crystal	space group	system	theory	remark	result
SrY2O4	Pnma	interstitial Y	DD-RSH-CAM	-	zero-phonon line (ZPL) for hole capture at q = +2 5.62 eV; lattice relaxation energy for hole capture by the +2 charge state 1.07 eV; free-to-bound emission peak (radiative hole capture, initial q = +2) 4.55 eV; PL band width W(300 K) for hole capture by the +2 state 0.66 eV
MoS2 (0001) (R3m)/InP (111)B (F-43m) junction	-	-	r2SCAN+rVV10 with HSE06 band edges	-	VBO (film relative to the substrate) 0.621 eV; CBO (film relative to the substrate) 0.650 eV
low-temperature Ag7PS6 argyrodite	-	N_S defect, Wyckoff site 12b, x = 0.11, y = 0.62, z = 0.12, growth conditions minimizing the defect formation energy	r2SCAN with HSE06 band edges	-	formation energy (charge +1, Fermi level at VBM) 3.26 eV; formation energy (charge 0, Fermi level at VBM) 3.16 eV; formation energy (charge -1, Fermi level at VBM) 3.28 eV
Ba2AuZnGe2	P-6m2	-	r2SCAN	-	width of the energy range where the principal components of Re ε differ in sign 0.19 eV; avg. Im ε_inter for λ from 800 to 2500 nm 16
Na2CaUTe4	P2/m	-	r2SCAN+rVV10	-	on-site magnetic moment m_U 2.21 Bohr magnetons
a-LaHfSiOx (La:Hf:Si = 46:36:18)	-	-	r2SCAN+rVV10	a learned potential made the glass	k_min(300 K) in the Cahill-Pohl model 0.79 W/m·K; Cahill–Pohl κ_min(T → ∞) 0.86 W/m·K; longitudinal acoustic velocity 4.53 km/s; transverse speed of sound 2.30 km/s
ZrW4Se10	P-3m1	-	r2SCAN+rVV10	-	formation enthalpy -0.52 eV/atom
Ca3GaO	Pm-3m	+1.6% biaxial strain parallel to (001), zero out-of-plane strain	LDA	doubtful	min. optical phonon freq. at Γ (imag. as negative) 101.7 cm⁻¹
SiO2 (silica)	P3_221	Ca_i diffusion, α-quartz, 2+ charge state	r2SCAN	-	migration barrier Em in the [0 0 1] direction 0.31 eV; activation barrier for 3D migration (upper bound) 1.40 eV
Hf6PtBi	Pm-3	-	r2SCAN	-	volume-specific absorption cross-section σ_abs/V of a small sphere in H₂O (400–700 nm) 16 μm²/μm³; volume-specific absorption cross-section σ_abs/V of a small sphere in H₂O (700–1350 nm) 3.5 μm²/μm³
CuAl2Cr3Se8	R3m	T = 600 K	r2SCAN	-	κ_lat (a axis) 4.2 W/m·K; lattice thermal conductivity along [010] 4.2 W/m·K; κph ∥ c 4.0 W/m·K
RbBi2Br7	P-1	-	PET-MAD-S 1.6 (machine-learned potential)	-	mean atomic volume 36.7 A^3/atom
amorphous Ge42P8Se31Te19	-	-	r2SCAN+rVV10	a learned potential made the glass	dens. 4.84 g cm⁻³
Rb3CrF7	P4/mbm	-	r2SCAN+U and HSE06	-	optical dielectric constant 2.19; ionic dielectric constant ε_ion 5.81; index of refraction 1.48; Δn 0.024; normal-incidence reflectance below the band gap 0.037; optical polarizability 12.8 Å³ per formula unit
ZrTaN3	R3c	-	r2SCAN	-	mean atomic volume 12.1 A^3/atom
Cd2AsBr	I-42d	-	HSE06	-	calculated Eg^dir 1.46 eV